Crystal & Space group & Functional & Result \\
\hline
tetragonal Mg$_5$Pd$_4$In$_4$ & I4/m & DFT (r2SCAN) & V$_{zz}$ at the Pd nucleus -1.96 ×10²¹ V/m²; quadrupole asymmetry parameter for palladium 0.62; magnitude of the Pd quadrupole coupling constant 31.3 MHz; highest pure quadrupole resonance frequency of palladium 8.81 MHz; V$_{zz}$ at the In nucleus 16.5 ×10²¹ V/m²; quadrupole asymmetry parameter for indium 0.29 \\
orthorhombic ZnCoRhO$_4$ & Imma & r2SCAN+U & V$_{zz}$ at the Zn nucleus 0.93 ×10²¹ V/m²; quadrupole asymmetry parameter for zinc 0.01; magnitude of the Zn quadrupole coupling constant 2.76 MHz; highest pure quadrupole resonance frequency of zinc 0.827 MHz; V$_{zz}$ at the Co nucleus -1.79 ×10²¹ V/m²; quadrupole asymmetry parameter for cobalt 0.37 \\